According to EAM (force field), Fe2Co2Ni [R3m] has a cell volume (hexagonal axes, Z = 3) of 168.3 Å³ and a volume per atom of 11.22 Å³.
According to r²SCAN, BaHfSb$_2$S$_2$ [P4mm] has a cell volume (Z = 1) of 154.8 Å³.